We ran PBE on a 2D form of ordered MoS0.5Se1.5 (+3% uniaxial strain along a shortest lattice vector) and found that its energy relative to the unstrained structure is 8.614 meV/atom and its σ2D (uniaxial, tensile positive) is 2.817 N/m.
We ran r2SCAN+rVV10 on AgRb3Cs2Sb2 (space group R-3m) and found that its enthalpy of formation is -0.5 eV/atom.